compound, space group, theory, reflectivity (450 nm) [%], reflectivity (550 nm) [%], reflectivity (633 nm) [%], reflectivity (650 nm) [%]
tetragonal PdNi8, No. 139, r2SCAN, 68, 72, 74, 74